formula & space group & theory & logarithmic volume derivative of the magnetic moment & bulk modulus under hydrostatic loading [GPa] \\
\hline
Hf2CrPt & P4/mmm & DFT (r2SCAN) & 4.09 & 164 \\
CrNi$_{4}$ & No. 87 & DFT (r2SCAN) & 1.92 & 200 \\